r²SCAN+rVV10 predicts that In2SiTe (I-42d, tetragonal) has a unit cell volume of 503.7 Å³ and a number of formula units Z of 4. DFT (PBEsol) predicts that FeNiB2 (P2_1/m, monoclinic) has a unit cell volume (8 atoms) of 61.91 Å³.